Calculated properties

HSE06+D3(BJ) predicts that GeBiTe2Se in C2 has a cell volume V of 597.9 Å³ and a number of formula units Z of 4.

N12 gives AuPO4 in C2/c (remark: doubtful: it relaxed to a cell whose proportions differ from the given one's by over 8%) a volume of the conventional unit cell of 358.1 Å³ and a number of atoms in the cell of 24.

PET-OMat-S (machine-learned potential) gives TaAgCu₂Se₄ in P4̄2m a unit cell volume of 204.5 Å³ and a number of atoms in the cell of 8.

DFT (PBEsol) gives ordered CdS₀.₅Se₀.₅ in P4̄m2 a volume of the unit cell (4 atoms) of 105.0 Å³.

r²SCAN+rVV10 predicts that Na2HgTe2 in Ibam has a cell volume of 609.6 Å³ and a number of atoms in the cell of 20.

hybrid DFT (HSE06) gives LuGaSe2 in R-3m a cell volume V (hexagonal axes, Z = 3) of 311.2 Å³.

PET-MAD-S 1.6 (machine-learned potential) predicts that LiGaTaP3 in Ama2 has a conventional cell volume (Z = 4) of 395.8 Å³.

DFT (PBE) predicts that zinc-blende GaP in F-43m has a volume of the unit cell (Z = 4) of 170.4 Å³.

DFT (PBEsol) predicts that BaCd in Pm-3m has a unit-cell volume (Z = 1) of 71.49 Å³.

PBE+D3(BJ) predicts that NaGaBr4 in Cmcm has a cell volume (Z = 4) of 797.8 Å³ and a volume per atom of 33.24 Å³.

PET-OMat-S (machine-learned potential) predicts that AuSmGe in Cmc2₁ has a unit cell volume (Z = 4) of 266.6 Å³ and a volume per atom of 22.21 Å³.

DFT (r2SCAN) predicts that ZrTi2NbMoN5 in R3m has a unit cell volume (hexagonal axes, 30 atoms) of 312.6 Å³.

DFT (r2SCAN) predicts that Rh₂Cr in I4/mmm has a volume of the conventional unit cell (6 atoms) of 77.96 Å³.

DFT (r2SCAN) gives Ag2V3PoS6 in P-62m a unit cell volume of 221.0 Å³ and a number of atoms in the cell of 12.

DFT-LDA predicts that AgNiMg₂ in P4/mmm has a unit cell volume (4 atoms) of 59.95 Å³.

AM05 predicts that AgAlTi₂ in P4/mmm has a unit-cell volume of 63.81 Å³, a number of atoms in the cell of 4 and a volume per atom of 15.95 Å³.